Computed values

At the r2SCAN+D3(BJ) level, YAlCO (P63mc) shows a cell volume V (Z = 2) of 106.0 Å³ and a volume per atom of 13.25 Å³.